Calculations on Al12 Mg16 Ti1 in I-43m with DFT (r2SCAN) yield a spin polarisation at the Fermi level of 15 %.

Calculations on As2 Co2 Eu1 in I4/mmm with DFT (r2SCAN) yield a spin polarisation at the Fermi level of 27 %.

With DFT (r2SCAN), we obtain for CoMnS4 in P21/c a spin polarisation at the Fermi level of 100 %.